Calculated properties

formula  space group  method  magnetic moment [μB per atom]
Ti<sub>6</sub>N  P-31c, #163  r2SCAN meta-GGA  0.00